CuAuAl (space group I4mm) was studied in r2SCAN, where its interband contribution to ε2 at 3 eV equals 14 and its interband contribution to ε2 at 5 eV equals 5.1. Within r2SCAN+U, Ag5V12O32 (space group Cm) is found to have a cell volume per atom of 12.6 Å3/atom. Sc₆In₂O (space group P3̄m1, no. 164) was studied in r2SCAN+rVV10, where its net magnetic moment μ equals 0.41 μ_B/atom. Within HSE06, LiMoO₂ (space group C2/m, no. 12) is found to have a calculated lowest direct bandgap of 2.98 eV. Within HSE06, Fr2WOCl5 (space group I4mm) is found to have a calculated band-gap energy of 0.00 eV. In experiments on unstrained MnPd (P4/mmm), the band gap is 0 eV (metallic, no gap). B2 MnPd (space group Pm3̄m, no. 221) (under biaxial strain of -2.4% in the (001) plane) was studied in r2SCAN+SOC (remark: not the ground state), where its calculated band-gap energy equals 0.00 eV. Within r2SCAN+rVV10, BaSrPdAl (space group R3m, no. 160) is found to have a σ_abs/V for a small spherical nanoparticle in water at λ = 400–700 nm of 50 μm²/μm³ and a σ_abs/V for a small spherical nanoparticle in water at λ = 700–1350 nm of 7.3 μm²/μm³. TmNiI (space group P3̄m1, no. 164) was studied in r2SCAN+rVV10 (remark: 4f levels left out), where its exfoliation energy equals 14.7 meV/Å^2, its isolated-layer ionization energy IE (work function if metallic) equals 4.329 eV, its calculated bandgap difference ΔEg (isolated layer minus bulk crystal) equals 0.00 eV and its ΔE_vac across an isolated layer equals 0.00 eV. A vanadium-on-Ca antisite in CaV₂O₆ (space group C2/m, no. 12) was studied in DD-RSH-CAM (remark: further charges may be stable), where its (2+/3+) thermodynamic transition level below the conduction band edge equals 6.09 eV, its (+/2+) thermodynamic transition level above the valence band edge equals 2.56 eV and its (+/2+) thermodynamic transition level below the conduction band edge equals 3.85 eV. Within r2SCAN+U+rVV10, Cs2MnAuCl6 (space group I4/mmm) is found to have a density of states effective mass for electrons of 1.9 mₑ, an effective density of states in the conduction band at 300 K of 6.7e+19 cm⁻³, a CB1–CB2 separation within the CBM spin channel of 2.90 eV, a ΔE from CBM to opposite-spin CBM of 2.02 eV, a hole effective mass of 0.60 mₑ and a mdh* of 1.1 mₑ. Within r2SCAN with HSE06 band edges, Cu on Sc's site in 2H-CuScO2 (space group P63/mmc) is found to have a number of unpaired electrons in the 0 charge state of 2, a number of unpaired electrons in the -1 charge state of 1, a number of unpaired electrons in the -2 charge state of 0.00 and a number of unpaired electrons in the -4 charge state of 0.00. Within r2SCAN, CaSiO3 (space group P21/m) is found to have a second-order elastic constant C11 of 145 GPa, a second-order elastic constant C12 of 42.0 GPa, a second-order elastic constant C13 of 78.5 GPa, a second-order elastic constant C22 of 222 GPa, a second-order elastic constant C23 of 56.0 GPa and a second-order elastic constant C33 of 146 GPa. CsScSe₂ (space group P3̄m1, no. 164) was studied in PBEsol, where its ΔEf equals -1.58 eV/atom. CaZn₂AlSi (space group Imm2, no. 44) was studied in r2SCAN, where its λe-ph equals 0.27, its relative contribution of the three lowest phonon branches to λ equals 29 %, its superconducting transition temperature equals 0.00 K, its superconducting Tc from anisotropic theory equals 0.00 K, its electronic specific heat coefficient γ including electron-phonon enhancement equals 3.2 mJ/(K² mol of formula units) and its N(EF) for both spins equals 0.21 per eV per atom. Within r2SCAN, Dy₂Au₂Sn (space group P4₂/mnm, no. 136) is found to have a second-order elastic constant C11 of 135 GPa, a second-order elastic constant C12 of 80.6 GPa, a second-order elastic constant C13 of 64.9 GPa, a second-order elastic constant C33 of 109 GPa, a second-order elastic constant C44 of 47.8 GPa and a second-order elastic constant C66 of 44.5 GPa. Within r2SCAN, NaMg4 (space group P21/m) is found to have a cell volume per atom of 25.0 Å3/atom. Within r2SCAN+rVV10, Sb₃AsS₆ (space group Pmn2₁, no. 31) is found to have a compression modulus of 28 GPa. Within r2SCAN, V₁₀Co (space group C2/m, no. 12) is found to have a shortest V–V bond length of 2.47 angstrom and a nearest-neighbour V–Co distance of 2.52 angstrom. MnFe(PO₄)₂ (space group P2₁/m, no. 11) was studied in r2SCAN+U, where its calculated lowest direct bandgap equals 1.32 eV. NdCoGaH (space group P4/nmm, no. 129) was studied in r2SCAN, where its ΔEf equals -0.49 eV/atom. Al₄Cr₂O₉ (space group P3̄c1, no. 165) (evaluated at temperature T = 600 K) was studied in r2SCAN+U, where its lattice contribution to the thermal conductivity equals 12 W/m·K, its κ_lat without phonon-isotope scattering equals 12 W/m·K, its phonon thermal conductivity κph in grains of size 100 nm equals 8.4 W/m·K, its lattice thermal diffusivity (D_lat) equals 2.9 mm²/s, its CV equals 4.14 MJ/(m³ K) and its heat-capacity-weighted anharmonic linewidth (% of frequency) equals 1.6. TiV₂C₃ (space group C2/m, no. 12) was studied in r2SCAN, where its average partial charge on titanium by Bader partitioning equals 1.76 e, its average partial charge on vanadium by Bader partitioning equals 1.62 e and its average partial charge on carbon by Bader partitioning equals -1.67 e. Within PET-OMAD-S (machine-learned potential), Zn₈S₅Se₂Te (space group P3m1, no. 156) (+1.5% equibiaxial strain in (0001), other strain components zero) is found to have a ΔE vs. the undeformed cell of 4.571 meV per atom and a mean in-plane stress σ∥ (positive = tensile) of 2.239 GPa. Within TASK, GeSi₃ (space group Pmma, no. 51) (under uniaxial strain of +2% in the [100] direction, other dimensions fixed) is found to have a calculated band-gap energy of 0.80 eV.